{"formula": "Co2 Rh3", "sg": "Cmmm", "xc": "r²SCAN", "remark": "doubtful", "volume of the conventional unit cell [Å³]": 129.1, "number of formula units Z": 2, "volume per atom [Å³]": 12.91}
{"formula": "Ag2 Cl1 N1 O3", "sg": "Pnma", "xc": "r²SCAN", "volume of the conventional unit cell [Å³]": 417.2, "number of formula units Z": 4}
{"formula": "Al3 As2 O12 P1", "sg": "C2", "xc": "PBE", "volume of the conventional unit cell (36 atoms) [Å³]": 515.1}
{"formula": "(H₃O)H₂SO₄(HSO₄)·H₂O", "sg": "P1", "xc": "r²SCAN", "volume of the conventional unit cell (Z = 1) [Å³]": 211.2}
{"formula": "Co1 Ga2", "sg": "I4/mmm", "xc": "MACE-MPA-0 (machine-learned potential)", "volume of the conventional unit cell (Z = 4) [Å³]": 183.7, "volume per atom [Å³]": 15.31}
{"formula": "orthorhombic ZnGeN₂", "sg": "Pna2₁", "xc": "r²SCAN", "volume of the conventional unit cell [Å³]": 182.2, "number of formula units Z": 4}
{"formula": "Mg2GeSiO6", "sg": "R3", "xc": "r2SCAN+rVV10", "volume of the conventional unit cell (hexagonal axes) [Å³]": 275.3, "number of atoms in the cell": 30}
{"formula": "Co1 Ga2 Mn5", "sg": "Pmn2₁", "xc": "r²SCAN", "volume of the conventional unit cell (Z = 2) [Å³]": 220.0}
{"formula": "L12 Cu₃Au", "xc": "r2SCAN0", "volume of the conventional unit cell (Z = 1) [Å³]": 52.44}
{"formula": "Al2 As1 Ga1 N4", "sg": "Pm", "xc": "PBEsol", "volume of the conventional unit cell [Å³]": 91.98, "number of formula units Z": 1}
{"formula": "Pa1 Pt5", "sg": "F4̄3m", "xc": "r²SCAN", "volume of the conventional unit cell (Z = 4) [Å³]": 416.6}
{"formula": "Au2 Se2 Sr1", "sg": "C2/c", "xc": "PBEsol", "volume of the conventional unit cell (20 atoms) [Å³]": 492.9}